According to linear response in r2SCAN, NaScRh2 (Fm-3m) (spin-orbit: if heavy) has a λep (r2SCAN, with any SOC correction) of 0.18.